{"formula": "IrMg2Pd", "sg": "Fm-3m", "xc": "DFT-r2SCAN", "Fermi-level DOS projected onto Ir 5d orbitals (per eV per Ir atom)": 0.63, "Fermi-level DOS projected onto Pd 4d orbitals (per eV per Pd atom)": 0.24}
{"formula": "AgO2Sr", "sg": "P4/mmm", "case": "[001] axis strained by +1.6%, remaining dimensions unchanged", "xc": "SevenNet-l3i5 (machine-learned potential)", "lowest Γ-point phonon frequency excluding acoustic modes (imaginary reported as negative) [cm^-1]": 84.86}
{"formula": "Hf2N3Y (0001) surface", "sg": "P-3m1", "xc": "DFT-PBEsol", "surface energy σ [J/m^2]": 2.41}
{"formula": "AsCuNa2", "sg": "Cmcm", "case": "holes", "xc": "HSE06+SOC", "maximum PF/τ at room temperature with a Seebeck coefficient of at least 100 μV/K in magnitude [×10¹⁰ W/(m K² s)]": 4.0}
{"formula": "amorphous 95.8HfO2–4.2Al2O3 (mol%)", "xc": "r²SCAN+rVV10", "remark": "a learned potential made the glass", "mass density (ρ) [g/cm3]": 9.11}
{"formula": "In3MgO", "sg": "Pm-3m", "xc": "DFT-PBEsol", "lowest Γ-point phonon frequency excluding acoustic modes (imaginary reported as negative) [cm^-1]": -104.9}
{"formula": "Hg3TeS2", "sg": "Imm2", "case": "(010) surface", "xc": "DFT-r2SCAN", "remark": "on the HgS side of (010), next to Hg and S", "r2SCAN activation energy for H2 dissociation from the gas phase [eV]": 0.872, "ΔE‡_diss(H2*, r²SCAN) [eV]": 0.95, "E_TS(H2 dissociation, r²SCAN) [eV]": 0.87, "r2SCAN dissociative adsorption energy of H2 (adjacent fragments) [eV]": 0.21}
{"formula": "O8Zn6Zr", "sg": "Fm-3m", "xc": "vdW-DF2", "lowest Γ-point phonon frequency excluding acoustic modes (imaginary reported as negative) [cm^-1]": -118.7}
{"formula": "Au2InZr2", "sg": "P4/mbm", "xc": "DFT-r2SCAN", "remark": "metallic, and in good metals electrons carry most of the heat", "ratio of bulk modulus to shear modulus": 2.99, "speed of sound (longitudinal) [km/s]": 4.19, "transverse sound velocity [km/s]": 2.02, "average speed of sound [km/s]": 2.27, "Debye temperature θ_D [K]": 246, "minimal lattice thermal conductivity (k_min) [W/m·K]": 0.61}
{"formula": "La2PtAl3", "sg": "R-3m", "xc": "DFT-r2SCAN", "σ_abs/V for a small spherical nanoparticle in water at λ = 400–700 nm [μm²/μm³]": 16, "σ_abs/V for a small spherical nanoparticle in water at λ = 700–1350 nm [μm²/μm³]": 4.1}
{"formula": "S2Te", "sg": "C2", "case": "+2.4% (100) biaxial strain", "xc": "r²SCAN+D4", "volume [Å³/atom]": 27.8}
{"formula": "BrCl3CuGa", "sg": "P1", "case": "at 300 kelvin", "xc": "r²SCAN+rVV10", "frequency at which the normalised accumulated lattice thermal conductivity reaches 50% [cm^-1]": 27, "frequency at which the normalised accumulated lattice thermal conductivity reaches 90% [cm^-1]": 44}
{"formula": "ordered BaSe1.5S0.5", "sg": "P1", "case": "electrons", "xc": "r²SCAN+SOC", "remark": "The undoped crystal's own electrons and holes change the coefficient by 10 μV/K or more up to 10¹⁸ per cm³ at 900 K, and the second set's often at heavier doping and lower temperature too. Those values hang on the gap, and on giving electrons and holes the same relaxation time. r2SCAN usually makes a gap too narrow. HSE06 gives these bands a gap of 1.67 eV", "Seebeck coefficient at room temperature and a carrier concentration of 1e+18 cm⁻³ [μV/K]": -606, "Seebeck coefficient at room temperature and a carrier concentration of 1e+19 cm⁻³ [μV/K]": -408, "Seebeck coefficient at room temperature and a carrier concentration of 1e+20 cm⁻³ [μV/K]": -213, "Seebeck coefficient at room temperature and a carrier concentration of 1e+21 cm⁻³ [μV/K]": -33}
{"formula": "CeClO4V", "sg": "C2/m", "case": "at 300 kelvin", "xc": "DFT-r2SCAN", "frequency at which the normalised accumulated lattice thermal conductivity reaches 50% [cm^-1]": 52, "frequency at which the normalised accumulated lattice thermal conductivity reaches 90% [cm^-1]": 254}
{"formula": "Cl6InNa3", "sg": "R3", "case": "under an applied pressure of 1 GPa", "xc": "DFT-HSE06", "computed band gap [eV]": 5.19}
{"formula": "ordered SnS0.25Se0.5Te0.25", "sg": "C2/m", "case": "at the lattice parameters of Pb4SSe2Te", "xc": "DFT-r2SCAN", "lowest Γ-point phonon frequency excluding acoustic modes (imaginary reported as negative) [cm^-1]": -108.2}
{"formula": "La6Cu5Al", "sg": "Cmmm", "xc": "DFT-r2SCAN", "electron occupation of the 5d subshell per lanthanum atom": 2.4, "barycentre of the filled part of the La 5d band referenced to the Fermi energy [eV]": -1.88, "electron occupation of the 4f subshell per lanthanum atom": 0.2, "barycentre of the filled part of the La 4f band referenced to the Fermi energy [eV]": -1.38, "electron occupation of the 3d subshell per copper atom": 9.7, "barycentre of the filled part of the Cu 3d band referenced to the Fermi energy [eV]": -3.03}
{"formula": "CuIn3La", "sg": "I4mm", "xc": "DFT-PBEsol", "volume [Å³/atom]": 23.2}
{"formula": "AgAlAu2", "sg": "C2/m", "case": "at the lattice parameters of Au2AgZn", "xc": "SevenNet-0 (machine-learned potential)", "remark": "doubtful: it relaxed to a cell whose proportions differ from the given one's by over 8%; without LO-TO splitting", "highest optical phonon frequency at Γ [cm^-1]": 211}
{"formula": "Cl3PSr3", "sg": "Pm-3m", "xc": "DFT-PBEsol", "lowest Γ-point phonon frequency excluding acoustic modes (imaginary reported as negative) [cm^-1]": 59.31, "ε_∞ (isotropic average)": 4.442, "directionally averaged lattice thermal conductivity κ_L at room temperature [W/m·K]": 3.129, "average lattice thermal conductivity of the isotopically pure crystal at room temperature [W/m·K]": 3.144, "direction-averaged n(0)": 2.108, "Δn (n_e − n_o)": 0.000}
{"formula": "Co2Zn11", "sg": "I-43m", "xc": "PBEsol+DMFT at 600 K with a fixed double counting, paramagnetic", "computed paramagnetic-phase band gap from dynamical mean-field theory [eV]": 0.0, "m*/m_band (DMFT)": 1.37, "DMFT Sommerfeld coefficient C_el/T per formula unit [mJ/(mol K²)]": 17.1, "highest DMFT-calculated instantaneous local moment along the quantization axis [μB]": 1.28, "largest persistent on-site moment along one axis in the paramagnetic DMFT solution [μB]": 0.25}
{"formula": "Br6KRbZr", "sg": "P-31c", "xc": "r²SCAN+rVV10 shifted to the HSE06 gap", "optical absorption edge at 1 μm⁻¹ (direct transitions only) [eV]": 4.07, "computed absorption onset relative to the band gap [eV]": 0.00, "optical absorption edge at 10 μm⁻¹ (direct transitions only) [eV]": 4.11, "α_direct at λ = 589 nm [per μm]": 0.00, "η_max of an ideal 0.5 μm thick solar cell (direct transitions only) [%]": 0.0}
{"formula": "GeMg2Se4", "sg": "Fd-3m", "case": "under an applied pressure of 1.5 GPa", "xc": "DFT-PBEsol", "lowest Γ-point phonon frequency excluding acoustic modes (imaginary reported as negative) [cm^-1]": 48.33}
{"formula": "CaO6PtSr2", "sg": "P2_1/c", "case": "at 600 kelvin", "xc": "DFT-r2SCAN", "lattice thermal conductivity along the a axis within a single 100 nm grain [W/m·K]": 1.2, "intragranular κ_lat along the b axis (grain size 100 nm) [W/m·K]": 1.2, "phonon thermal conductivity in the c direction inside one 100 nm grain [W/m·K]": 1.3}
{"formula": "Sr5Ga6O14", "sg": "P21/c", "xc": "HSE06 with spin-orbit coupling where it matters, over all directions", "m_e* [m_e]": 0.38}
{"formula": "CoPd3", "sg": "P4/mmm", "case": "+1% (001) biaxial strain", "xc": "CHGNet 0.3.0 (machine-learned potential)", "lowest Γ-point phonon frequency excluding acoustic modes (imaginary reported as negative) [cm^-1]": 68.16}
{"formula": "As2CaRh5", "sg": "Immm", "xc": "DFT-r2SCAN", "Rh–As nearest-neighbor distance [Å]": 2.36, "Ca–As nearest-neighbor distance [Å]": 3.11}
{"formula": "Mn3SbTe3", "sg": "P6_3/m", "xc": "r²SCAN+rVV10", "calculated density [g/cm3]": 5.91}
{"formula": "Ni3O24P6Sb2V", "sg": "R3", "xc": "DFT-HSE06", "largest absolute integrated magnetization in any Ni atomic sphere [μB]": 1.76, "largest absolute integrated magnetization in any Sb atomic sphere [μB]": 0.15, "largest absolute integrated magnetization in any O atomic sphere [μB]": 0.11}
{"formula": "AuGeLa3Se7", "sg": "P6_3", "xc": "r²SCAN+rVV10", "Bader partial charge averaged over La sites [e]": 1.86, "Bader partial charge averaged over Au sites [e]": -0.15, "Bader partial charge averaged over Ge sites [e]": 1.03, "Bader partial charge averaged over Se sites [e]": -0.92}
{"formula": "ordered Cd0.75Hg0.25S0.5Se0.5", "sg": "R3m", "xc": "DFT-r2SCAN", "lowest Γ-point phonon frequency excluding acoustic modes (imaginary reported as negative) [cm^-1]": 20.73}
{"formula": "crystalline TaW on alumina, with 4.5 O/nm² at the interface", "xc": "r²SCAN with HSE06 band edges", "remark": "a learned potential made the glass; doubtful", "Schottky barrier height for holes [eV]": 4.174}